intermetallic PuAl3 (R-3m) by r2SCAN -> conventional cell volume (hexagonal axes, 36 atoms) 692.6 Å³
manganese iron gallium germanide Mn3Fe6Ga3Ge2 (P-6m2) by r2SCAN -> volume of the conventional unit cell (Z = 1) 194.5 Å³, volume per atom 13.89 Å³
intermetallic MoRuCu (I4mm) by r2SCAN+SOC -> unit cell volume (6 atoms) 81.93 Å³
La2VNiO6 (R-3) by PET-OMat-S (machine-learned potential) (remark: not the ground state) -> unit cell volume (hexagonal axes) 366.4 Å³, number of formula units Z 3, volume per atom 12.21 Å³
intermetallic Mg3Y4Ga (P4/mmm) by PBEsol -> unit cell volume (8 atoms) 202.2 Å³, volume per atom 25.27 Å³
hafnium aluminum carbide Hf2Al4C5 (R-3m) by r2SCAN+D4 -> cell volume V (hexagonal axes) 387.1 Å³, number of atoms in the cell 33
ordered Hf0.5Ti0.5O2 (I-4m2) by PET-OMAD-S (machine-learned potential) -> conventional cell volume (12 atoms) 150.7 Å³, volume per atom 12.56 Å³
eta carbide (Fe2C) by r2SCAN -> conventional cell volume 56.76 Å³, number of formula units Z 2, volume per atom 9.460 Å³
intermetallic BaAu2Zn2 (I4/mmm) by r2SCAN+SOC -> volume of the conventional unit cell (Z = 2) 226.5 Å³, volume per atom 22.65 Å³
sodium tantalum gallium phosphide Na10TaGaP6 (Pc) by r2SCAN -> unit cell volume (36 atoms) 779.0 Å³
intermetallic NbRu3Al2 (P-3m1) by PET-MAD-S 1.6 (machine-learned potential) -> cell volume V (6 atoms) 84.82 Å³
NaBiTe2 (I41/amd) by r2SCAN -> cell volume V (16 atoms) 519.3 Å³
lanthanum silver silicide La2Ag3Si (Pmm2) by AM05 -> cell volume V (Z = 1) 138.1 Å³
intermetallic MnPt2 (C2/m) by optPBE-vdW -> unit cell volume 182.4 Å³, number of atoms in the cell 12
ordered AlSb0.25P0.75 (P-43m) by PBE+D3(BJ) -> volume of the conventional unit cell 178.1 Å³, number of atoms in the cell 8
NbSi2 (Cmcm) by LDA -> unit-cell volume 174.9 Å³, number of formula units Z 4